Calculated properties

With MACE-MPA-0 (machine-learned potential), we obtain for monoclinic Pb2STe (Pm, monoclinic) a cell volume V of 133.0 Å³ and a number of formula units Z of 1. With PET-OMat-S (machine-learned potential), we obtain for monoclinic CoNbHfGe2 (C2/m, monoclinic) a unit-cell volume (Z = 4) of 319.4 Å³ and a volume per atom of 15.97 Å³. With PBEsol, we obtain for CaMg5GaSn (C2/c) a volume of the conventional unit cell (Z = 4) of 769.2 Å³. With MACE-MPA-0 (machine-learned potential), we obtain for tetragonal Ni3CoFe2Re4 (P4mm, tetragonal) a cell volume of 127.1 Å³, a number of atoms in the cell of 10 and a volume per atom of 12.71 Å³. Calculations on monoclinic In6PAs4Sb (Pm, monoclinic) with r2SCAN yield a unit cell volume (12 atoms) of 349.2 Å³. Calculations on FeNiP (P-62m) with PBEsol yield a volume of the unit cell (Z = 3) of 94.86 Å³ and a volume per atom of 10.54 Å³. With r2SCAN, we obtain for Ir8Li3MgGe4 (I4/mmm) a volume of the conventional unit cell of 425.9 Å³ and a number of atoms in the cell of 32. Calculations on GeI4 (C2/c) with rev-vdW-DF2 yield a cell volume V of 832.8 Å³ and a number of formula units Z of 4. With PBEsol, we obtain for orthorhombic Zn2MoTiZr2 (Cmmm, orthorhombic) a unit cell volume of 203.8 Å³ and a number of formula units Z of 2. Calculations on Sr2YS3 (C2/m) with r²SCAN+rVV10 yield a unit cell volume of 589.4 Å³ and a number of formula units Z of 4. Calculations on tetragonal BiSn4Ga2As (I-4, tetragonal) with HSE06 yield a conventional cell volume of 503.7 Å³ and a number of formula units Z of 2. Calculations on LiLaSe2 (R-3m) with SevenNet-l3i5 (machine-learned potential) yield a unit cell volume (hexagonal axes, Z = 3) of 313.9 Å³.